[r2SCAN] Zr3GeSn2 (space group Cm): cell volume = 263.4 Å³, number of atoms in the cell = 12
[PBEsol] LuGaAl2O6 (space group C2/m): cell volume = 228.9 Å³, number of atoms in the cell = 20
[r2SCAN] TiCoSi (space group P-62m): cell volume (Z = 3) = 114.4 Å³, volume per atom = 12.71 Å³
[optB88-vdW] Ba2TiOS3 (space group Immm): cell volume = 319.5 Å³, number of formula units Z = 2
[MACE-MPA-0 (machine-learned potential)] zinc hexafluorostannate (space group R-3): cell volume (hexagonal axes) = 360.1 Å³, number of atoms in the cell = 24
[r2SCAN] ε-dititanium nitride: cell volume (Z = 2) = 73.97 Å³
[r²SCAN+rVV10] ZrW2N4 (space group C2/m): cell volume (42 atoms) = 492.7 Å³, volume per atom = 11.73 Å³
[r²SCAN+U+rVV10] Rb7Mn2I11 (space group C2/c): cell volume = 7424 Å³, number of formula units Z = 8
[r2SCAN] La2Al17 (space group R-3m): cell volume (hexagonal axes, Z = 3) = 1047 Å³
[PBEsol] Sr2Mg5Ga3 (space group Amm2): cell volume = 498.1 Å³, number of atoms in the cell = 20, volume per atom = 24.90 Å³
[MACE-MPA-0 (machine-learned potential)] Au2Cu2SnBi (space group I4mm): cell volume = 238.6 Å³, number of formula units Z = 2
[r2SCAN] K6Na2BaPdSc4O12 (space group P-1): cell volume (Z = 1) = 386.9 Å³